Formula	Space group	Theory	Result
Ta8Ge	I4/mmm	PET-OMat-S (machine-learned potential)	volume of the unit cell (Z = 2) 323.2 Å³
KW4P5	P6_3/mmc	GGA-PBE	volume of the unit cell 332.2 Å³; number of formula units Z 2
Zr2TiC3	Immm	r2SCAN+D3(BJ)-ATM	unit cell volume (12 atoms) 144.8 Å³; volume per atom 12.07 Å³
alpha-Rh2O3	-	HSE06+D3	unit cell volume (hexagonal axes, Z = 6) 306.6 Å³
Mg6RuIn2	P-62m	MACE-MPA-0 (machine-learned potential)	cell volume 190.4 Å³; number of formula units Z 1; volume per atom 21.16 Å³
ThPt2Al2	P4/nmm	r²SCAN	unit-cell volume (Z = 2) 189.9 Å³; volume per atom 18.99 Å³
CoCu2	Fm-3m	GGA-PBE	conventional cell volume 169.4 Å³; number of atoms in the cell 12
CdTiTeO6	P312	LDA	cell volume 105.8 Å³; number of formula units Z 1; volume per atom 11.75 Å³